DFT results

- HfCaGeO₅ (C2/c, No. 15): r2SCAN meta-GGA electron effective mass m* 0.46 mₑ
- AlGaMgSe₄ (I-4, No. 82): r²SCAN and r²SCAN+rVV10 (remark: signs depend on the cell's orientation) r41 Pockels coefficient -2.65 pm/V, r63 Pockels coefficient -2.16 pm/V, r13 Pockels coefficient 0.40 pm/V, r51 Pockels coefficient 0.18 pm/V
- MoWNbTa (F-43m, No. 216): r2SCAN meta-GGA E_f -0.11 eV atom⁻¹
- ScZr4Ge3 (I4/mcm): r2SCAN meta-GGA average formation energy E_f for a vacancy set 2.26 eV